HSE06 with spin–orbit coupling predicts that hole carriers in orthorhombic CaBiO(CO₃)F in Pcca, No. 54 (remark: The holes are so heavy that they may hop rather than move in bands, which the calculation assumes) has a thermopower S with 1e+18 carriers/cm³ at 300 K of 793 uV/K, a thermopower S with 1e+19 carriers/cm³ at 300 K of 595 uV/K, a thermopower S with 1e+20 carriers/cm³ at 300 K of 398 uV/K and a thermopower S with 1e+21 carriers/cm³ at 300 K of 210 uV/K. MACE-MPA-0 (machine-learned potential) gives cubic Co₂AlSi in Fm3̄m, No. 225 (-0.8% isotropic strain within the (110) plane) a lowest zone-centre optic mode frequency (negative when imaginary) of 235.2 cm^-1. r2SCAN+rVV10 predicts that Fm3̄m Ag(100) grown on Pnma LaYO₃(100) (remark: this method failed a lab check: work of separation) has a work of separation W_sep of 1.01 J m-2. r2SCAN gives tetragonal CaGa₄ in I4/mmm, No. 139 an atomic volume of 19.8 Å3/atom.